DFT results

According to HSE06 hybrid DFT, NaAlVCl6 in P-31c has a calculated energy gap of 4.29 eV.
According to HSEsol, LiClO4 in Pnma has a calculated direct band gap of 8.60 eV.
At the r2SCAN+rVV10 level, K2Sc2SnS6 in C2/m shows a ⟨V_Bader⟩(K) of 21.4 Å³, a ⟨V_Bader⟩(Sc) of 10.1 Å³, a ⟨V_Bader⟩(Sn) of 14.4 Å³ and a ⟨V_Bader⟩(S) of 31.2 Å³.
At the MACE-MPA-0 (machine-learned potential) level, Pt2AgNiSi4 in Pm shows an atomic volume of 14.8 Å^3/atom.
According to r2SCAN meta-GGA, Co3Ga3O8 in P4332 has an atomic volume of 10.1 Å^3/atom.
According to r2SCAN meta-GGA, Y2MnCuC in P4/mmm has a normalized volume derivative of the magnetic moment, (V/M)(dM/dV) of 0.81 and a hydrostatic bulk modulus of 92.0 GPa.
At the r2SCAN+rVV10 level, Au2Sn2O3 in Pm shows a ρ_calc of 10.65 g/cm^3, an energy above the lowest-energy combination of other phases of 106 meV atom⁻¹, a cohesive energy of 4.47 eV atom⁻¹ and a total density of states (TDOS) at E_F of 0.11 per eV per atom.
At the r2SCAN meta-GGA level, Hf2ZrIrN in Cmcm shows an electronic DOS at the Fermi energy of 0.42 per eV per atom.